Computed values

antiperovskite PbLa3C was studied in r2SCAN+rVV10, where its unit cell volume equals 141.9 Å³ and its number of formula units Z equals 1.
the calcium tin telluride Ca3SnTe4 (P4/mmm) was studied in r2SCANh, where its unit cell volume (Z = 1) equals 260.6 Å³.
Within r²SCAN, the titanium tungsten phosphide TiWP2 (Imm2) is found to have a unit cell volume (Z = 2) of 117.7 Å³.
the aluminum gallium nitride AlGa3N4 (Cm) was studied in GGA-PBEsol, where its unit cell volume equals 356.3 Å³ and its number of atoms in the cell equals 32.
Within r2SCAN+rVV10, ThTa6Cl18 (R-3) is found to have a unit cell volume (hexagonal axes) of 1920 Å³ and a number of formula units Z of 3.
Within GGA-PBEsol, HfTiGe2Te2 (P4mm) is found to have a unit cell volume of 118.5 Å³ and a number of formula units Z of 1.
Within HISS, CaPd2Sn (C2/m) is found to have a unit cell volume of 170.9 Å³ and a number of atoms in the cell of 8.
Within HISS, Mg4CdSe3Te2 (Cm) is found to have a unit cell volume of 584.0 Å³ and a number of formula units Z of 2.
Within MACE-MPA-0 (machine-learned potential), intermetallic IrRhCu6 (P-6m2) is found to have a unit cell volume (Z = 1) of 101.2 Å³ and a volume per atom of 12.65 Å³.
NiZn8 (I4/mmm) was studied in r²SCAN, where its unit cell volume equals 239.8 Å³, its number of formula units Z equals 2 and its volume per atom equals 13.32 Å³.
Within PET-OMat-S (machine-learned potential), HfZr2CN2 (P-3m1) is found to have a unit cell volume of 74.00 Å³ and a number of atoms in the cell of 6.
Within PET-MAD-S 1.6 (machine-learned potential), InAg2AsS4 (C2) is found to have a unit cell volume of 393.9 Å³, a number of atoms in the cell of 16 and a volume per atom of 24.62 Å³.
IrAsTe (Pmn2_1) was studied in PET-OMAD-S (machine-learned potential), where its unit cell volume equals 123.2 Å³ and its number of formula units Z equals 2.
Within DFT-LDA, intermetallic Ti2RuMo (P4/mmm) is found to have a unit cell volume of 57.32 Å³ and a number of formula units Z of 1.
Within r²SCAN, intermetallic Ag2CuAl3 (P3m1) is found to have a unit cell volume of 93.13 Å³ and a number of atoms in the cell of 6.
the lanthanum thorium telluride La2ThTe5 (Pnma) was studied in r²SCAN, where its unit cell volume equals 1089 Å³, its number of formula units Z equals 4 and its volume per atom equals 34.04 Å³.